First-principles data

r²SCAN run on hexagonal C8Sr in No. 191 finished: visible transmittance T_vis at a film thickness of 10 nm = 80 %, hyperbolic spectral bandwidth Δ(ħω) = 1.07 eV, ⟨ε2^inter⟩ (800–2500 nm) = 7.7
r²SCAN+rVV10 run on hexagonal Br12Mg3Tl5 in No. 189 finished: visible transmittance T_vis at a film thickness of 10 nm = 95 %, hyperbolic spectral bandwidth Δ(ħω) = 0.00 eV, ⟨ε2^inter⟩ (800–2500 nm) = 1.7
r²SCAN run on trigonal Au4In2Sr3Zn2 in No. 164 finished: visible transmittance T_vis at a film thickness of 10 nm = 35 %, hyperbolic spectral bandwidth Δ(ħω) = 0.00 eV, ⟨ε2^inter⟩ (800–2500 nm) = 29
r²SCAN run on CaPdZnAl in R3m finished: visible transmittance T_vis at a film thickness of 10 nm = 53 %, hyperbolic spectral bandwidth Δ(ħω) = 0.00 eV, ⟨ε2^inter⟩ (800–2500 nm) = 19
r²SCAN run on rhombohedral PtSrZn2 in No. 166 finished: visible transmittance T_vis at a film thickness of 10 nm = 45 %, hyperbolic spectral bandwidth Δ(ħω) = 0.00 eV, ⟨ε2^inter⟩ (800–2500 nm) = 25
r²SCAN run on rhombohedral AsOY2 in No. 166 finished: visible transmittance T_vis at a film thickness of 10 nm = 54 %, hyperbolic spectral bandwidth Δ(ħω) = 0.00 eV, ⟨ε2^inter⟩ (800–2500 nm) = 8.4
r²SCAN+rVV10 run on Sr2SbAs2 in P4/mbm finished: visible transmittance T_vis at a film thickness of 10 nm = 33 %, hyperbolic spectral bandwidth Δ(ħω) = 0.00 eV, ⟨ε2^inter⟩ (800–2500 nm) = 29
r²SCAN run on CaZr4N5 in Immm finished: visible transmittance T_vis at a film thickness of 10 nm = 81 %, hyperbolic spectral bandwidth Δ(ħω) = 0.00 eV, ⟨ε2^inter⟩ (800–2500 nm) = 17